Calculated properties

## Au3Mg2 (space group I4/mmm, no. 139)
r2SCAN+rVV10 results
total magnetic moment per formula unit: 0.00 μ_B

## Th6Si5Te3 (space group R-3m, no. 166)
r²SCAN results
total magnetic moment: 0.00 μB/formula unit

## GaV3N (space group Pm-3m, no. 221)
r²SCAN results
net magnetic moment: 0.00 μB/formula unit

## Si2H3 (space group Cmce)
GGA-PBE results
magnetic moment per formula unit: 0.00 μB

## CuMoCa2N2 (space group Pmmm, no. 47)
GGA-PBEsol results
remark: doubtful: two programs disagree under PBEsol; another spin order may be lower
total magnetic moment: 1.73 μB per formula unit

## ZnFeO2 (space group Fdd2)
r2SCAN+U results
net moment per formula unit: 0.00 μB

## NiMgN (space group P4/mmm, no. 123)
HSE06 results
remark: doubtful; other calculations of this phase find no net moment
magnetic moment: 1.02 μB/formula unit

## U4Tc7Ge6 (space group Im-3m)
r²SCAN results
net magnetic moment: 2.66 μB per formula unit

## CrNb3C2N2 (space group P3m1, no. 156)
r²SCAN results
remark: another spin order may be lower
net moment: 2.34 μB/formula unit

## Os2W2Ta5 (space group C2/m, no. 12)
GGA-PBE results
total magnetic moment per formula unit: 0.00 μB

## FeRuBa2O6 (space group Fm-3m, no. 225)
GGA-PBEsol results
remark: other calculations of this phase find no net moment
total magnetization: 4.61 μB per formula unit

## Co5SiB2 (space group I4/mcm, no. 140)
GGA-PBEsol results
remark: the magnetic order is undecided
net moment per formula unit: 0.00 μB

## AgHgS (space group C2/m)
r²SCAN results
total magnetic moment per formula unit: 0.00 μ_B

## CsSiCl3 (space group R3m, no. 160)
r2SCAN+rVV10 results
total magnetic moment per formula unit: 0.00 μB

## ZrMgTb2O6 (space group P2_1/c, no. 14)
r2SCANh results
remark: 4f moments left out
net moment: 0.00 μB/formula unit

## caesium tetrachlorocuprate (space group Pnma, no. 62)
SCAN results
remark: in its own antiferromagnetic order
total magnetic moment: 0.00 μB/formula unit

## Sr2MnO3Cl (space group P4/nmm)
r²SCAN results
total magnetization: 4.00 μB per formula unit

## Fe5Ge (space group C2/m, no. 12)
GGA-PBEsol results
net moment: 9.84 μB/formula unit

## SrTi2HfO6 (space group R32)
BLYP results
remark: another spin order may be lower
magnetic moment: 1.54 μB per formula unit

## CrRb2CsF6 (space group Fm-3m, no. 225)
vdW-DF results
remark: another spin order may be lower
magnetic moment: 3.0 μB per formula unit

## Sc3Ni13B2 (space group P6/mmm)
GGA-PBE results
remark: other calculations of this phase find no net moment
total spin moment: 1.40 μB per formula unit

## WScBa2O6 (space group Fm-3m, no. 225)
r²SCAN results
remark: the magnetic order is undecided
magnetic moment per formula unit: 0.00 μB

## Bi4Mn2MgCa (space group Pmm2, no. 25)
LDA (VWN) results
net magnetic moment: 0.00 μB per formula unit

## BiPt2Sc5 (space group I4/mcm, no. 140)
r²SCAN results
magnetic moment: 0.00 μB per formula unit